DFT results

With r2SCAN meta-GGA, we obtain for Au2Pd2Ni (C2/m, No. 12) a unit cell volume of 152.7 Å³, a number of atoms in the cell of 10 and a volume per atom of 15.27 Å³.

Calculations on MgBaSi (Pnma, No. 62) with GGA-PBEsol yield a unit cell volume (12 atoms) of 320.0 Å³ and a volume per atom of 26.66 Å³.

Calculations on VWSn (I4/mmm) with GGA-PBEsol yield a unit cell volume of 211.2 Å³ and a number of formula units Z of 4.

With GGA-PBE, we obtain for PbSb (P-6m2, No. 187) a unit cell volume (Z = 1) of 59.66 Å³.

Calculations on Nb5HfN6 (P-6m2, No. 187) with PET-MAD-S 1.6 (machine-learned potential) yield a unit cell volume of 130.0 Å³ and a number of atoms in the cell of 12.

Calculations on B2 GaNi with PET-OMat-S (machine-learned potential) yield a unit cell volume (Z = 1) of 24.71 Å³ and a volume per atom of 12.35 Å³.

With SevenNet-l3i5 (machine-learned potential), we obtain for In2La (Imma, No. 74) a unit cell volume (Z = 4) of 342.0 Å³ and a volume per atom of 28.50 Å³.

With PET-OMat-S (machine-learned potential), we obtain for CoGe (P6_3/mmc, No. 194) a unit cell volume of 55.02 Å³ and a number of formula units Z of 2.

With DFT-LDA, we obtain for face-centered cubic Mo a unit cell volume (4 atoms) of 61.07 Å³.

With HSE06 hybrid DFT, we obtain for Tl4CuIr3La2 (P-4m2, No. 115) a unit cell volume of 227.6 Å³ and a number of formula units Z of 1.

Calculations on InRh5La2Si2 (P4/mbm, No. 127) with r2SCAN meta-GGA yield a unit cell volume (20 atoms) of 357.6 Å³.

With PET-MAD-S 1.6+D3(BJ) (machine-learned potential), we obtain for orthorhombic CaF2 a unit cell volume of 145.8 Å³ and a number of formula units Z of 4.

With r2SCAN meta-GGA, we obtain for cubic K2TeBr6 (Fm-3m) a unit cell volume of 1245 Å³, a number of formula units Z of 4 and a volume per atom of 34.59 Å³.

With HSE06 hybrid DFT, we obtain for ReLaBa2O6 (I4/m, No. 87) a unit cell volume of 314.6 Å³, a number of atoms in the cell of 20 and a volume per atom of 15.73 Å³.

Calculations on LiMnMoF6 (P-31c) with r2SCAN meta-GGA yield a unit cell volume (Z = 2) of 215.3 Å³ and a volume per atom of 11.96 Å³.

With r2SCAN meta-GGA, we obtain for Ir2Ti4Si3Ge (Amm2, No. 38) a unit cell volume (20 atoms) of 296.2 Å³.